Simulation summary

crystal, space group, theory, result
Mn₄SrO₈, "C2/m, #12", r²SCAN+U, saturation magnetic polarisation Js 0.90 T
Sn₇Cu₂La₃, "Cmmm, #65", r2SCAN, La 5d PDOS at EF (states/eV/La atom) 0.50; La 4f PDOS at EF (states/eV/La atom) 0.14; Cu 3d PDOS at EF (states/eV/Cu atom) 0.098; Sn 5s PDOS at EF (states/eV/Sn atom) 0.064; Sn 5p PDOS at EF (states/eV/Sn atom) 0.31